Calculated properties

Compound	Symmetry	System	Functional	Remark	Result
gold aluminum sulfide (AuAlS2)	No. 13	+2.25% uniaxial deformation along [001]	N12	-	elastic strain energy 3.085 meV/atom; longitudinal stress in uniaxial tension (+) or compression (−) 2.572 GPa
SnGeSe4	C2/m	-1.5% biaxial strain in the (100) plane	r2SCAN+D3(BJ)	-	elastic strain energy 5.286 meV/atom; mean in-plane stress (negative in compression) -2.352 GPa
Rb3NaAuICl2	Pm	+0.75% shear strain between [100] and [010]	HSE06	doubtful: the cell may not be fully relaxed	elastic strain energy 0.006 meV/atom; shear stress σ_s 0.023 GPa
In3Ga3NP4As	P1	-1.5% biaxial strain in the (010) plane	r2SCAN+D4	-	elastic strain energy 4.823 meV/atom; mean in-plane stress (negative in compression) -2.458 GPa